orthorhombic YSnGe (Cmcm), element: Sn | a learned potential, harmonic, on a structure that the potential relaxed and DFT didn't | edge ratio ν_high/ν_low of the lowest-lying vibrational band gap predicted by an ML potential (1 for a gapless spectrum) 1 | E_ZP (ML potential) 24.4 meV atom⁻¹ | vibrational entropy at 298 K from a machine-learning potential 115.5 J/(mol K) | Sn-projected average phonon frequency ⟨ω⟩ (ML potential) 109 cm^-1 | MLIP-predicted per-axis RMS thermal displacement of Sn atoms at 298 K 0.092 Å
V4O7(OH) (Pm) | PBEsol, quasi-harmonic to first order, at constant pressure | molar heat capacity C_p at 300 K using the PBEsol functional 240 J/(mol K)